r2SCAN predicts that Sn5Sb2 [R-3m] has a spin polarization P of the electric current (P < 0 for minority spin) of 0.00 %, a ħω_p (minimum over directions) of 6.28 eV, a ħω_p (largest principal component) of 9.77 eV, a ρλ product of 8.8 10⁻¹⁶ Ω m², a resistivity–mean free path product along the most favorable axis of 7.2 10⁻¹⁶ Ω m² and a ρ0λ along the worst transport axis of 16.1 10⁻¹⁶ Ω m².
r2SCAN predicts that RbPd2P2 [P4/mmm] has a spin polarization P of the electric current (P < 0 for minority spin) of 0.00 %, a ħω_p (minimum over directions) of 1.16 eV, a ħω_p (largest principal component) of 4.75 eV, a ρλ product of 19.1 10⁻¹⁶ Ω m², a resistivity–mean free path product along the most favorable axis of 13.2 10⁻¹⁶ Ω m² and a ρ0λ along the worst transport axis of 210.7 10⁻¹⁶ Ω m².
r2SCAN gives spinel CuZr2S4 a spin polarization P of the electric current (P < 0 for minority spin) of 0.00 %, a ħω_p (minimum over directions) of 3.24 eV, a ħω_p (largest principal component) of 3.24 eV, a ρλ product of 21.9 10⁻¹⁶ Ω m², a resistivity–mean free path product along the most favorable axis of 21.9 10⁻¹⁶ Ω m² and a ρ0λ along the worst transport axis of 21.9 10⁻¹⁶ Ω m².